DFT results

When a Ga2InAs3(100) slab (C2, No. 5) (film thickness 18.4 Å) is calculated with r²SCAN, the E_vac − E_VBM is 5.06 eV.

We ran HSE on the (001) surface of La2NiRuO6 (P21/c) (ending in 2 O over NiRu, from the bulk band edges) and found that its E_vac − E_VBM is 5.35 eV.